## C13H14FIN2 (space group P-1)
r2SCAN+rVV10 results
average partial charge on carbon by Bader partitioning: 0.18 e
average partial charge on hydrogen by Bader partitioning: 0.06 e
average partial charge on nitrogen by Bader partitioning: -1.30 e
average partial charge on iodine by Bader partitioning: 0.18 e
average partial charge on fluorine by Bader partitioning: -0.70 e

## yttrium scandium gallium oxide Y2ScGaO (space group P4/mmm)
r2SCAN results
partial DOS of Y 4d states at EF per eV and Y atom: 0.98
partial DOS of Sc 3d states at EF per eV and Sc atom: 1.09
partial DOS of Ga 4s states at EF per eV and Ga atom: 0.006
partial DOS of Ga 4p states at EF per eV and Ga atom: 0.093
partial DOS of O 2p states at EF per eV and O atom: 0.064

## C8H14F2O5 (space group P-1)
r2SCAN+rVV10 results
average Bader volume of C: 6.4 Å^3
average Bader volume of H: 5.5 Å^3
average Bader volume of O: 14.6 Å^3
average Bader volume of F: 15.5 Å^3

## Si0.73Al0.27O0.607N0.839 glass
r2SCAN+rVV10 results
remark: a learned potential made the glass; this method failed its lab check; its conductivities tend to be low
κAF at 100 K: 0.483 W m-1 K-1
κAF at 150 K: 0.768 W m-1 K-1
κAF at 200 K: 0.986 W m-1 K-1
κAF at 250 K: 1.15 W m-1 K-1
κAF at 400 K: 1.44 W m-1 K-1
κAF at 500 K: 1.54 W m-1 K-1